Simulation summary

## Li3PTe4 (Pmn21)
r²SCAN results
electron effective mass: 0.61 m_e

## (101) Gd2NiO4 surface (I4/mmm)
r²SCAN+U results
surface energy: 0.82 J/m2

## red bronze KMo3O9
r²SCAN+U results
energy above hull: 20 meV/atom
density: 4.35 g/cm³

## Ba4AsBr5 (Immm)
r²SCAN+rVV10 results
magnetic moment: 0.00 μB/atom

## Li2PtH2 (Immm)
r²SCAN results
width of hyperbolic range: 2.71 eV
mean interband ε2 from 800 to 2500 nm: 23

## hexagonal MoS2(0001)/hexagonal InGaO3(0001) interface
r²SCAN+rVV10 results
work of separation: 0.297 J/m²
shortest distance across: 3.13 Å
interface dipole: -0.248 eV

## CaAg (Cmcm)
SevenNet-l3i5 (machine-learned potential) results
lowest optical phonon at the zone centre (negative if imaginary): 74.20 cm⁻¹

## LiLuS2 (P-3m1)
GGA-PBEsol results
lowest optical phonon at the zone centre (negative if imaginary): 126.7 cm⁻¹
mean electronic relative permittivity: 6.442
long-wavelength refractive index (mean over directions): 2.538
birefringence (extraordinary less ordinary index): -0.293